Computed values

At the r2SCAN meta-GGA level, ordered Zr0.8Ti0.2N (space group I4/m) shows a net magnetic moment μ of 0.00 μ_B/atom.
According to rev-vdW-DF2, VW3Se6Te2 (space group P-6m2) has a net magnetic moment μ of 0.08 μ_B/atom.
According to r2SCAN+U, Mg2TaWO6 (space group R3) has a net magnetic moment μ of 0.00 μ_B/atom.
According to r2SCAN+rVV10, Cu5AlO3S (space group Pca21) has a net magnetic moment μ of 0.00 μ_B/atom.